silver indium fluoride (AgInF$_{6}$) (No. 148)
functional: r²SCAN
avg. spin mag. moment per Ag (own + induced): 2 Bohr magnetons

vanadium molybdenum oxide (VMoO$_{5}$) (No. 85)
functional: r2SCAN+U+rVV10
avg. spin mag. moment per V (own + induced): 1 Bohr magnetons

FrIrTeO$_{6}$ (No. 74)
functional: r²SCAN
remark: With all its spins parallel, the crystal lies 35 meV per spin above this order in r2SCAN, which is far more than in the model. So its spins don't follow the model, and none of these values can be relied on
avg. spin mag. moment per Ir (own + induced): 1.61 Bohr magnetons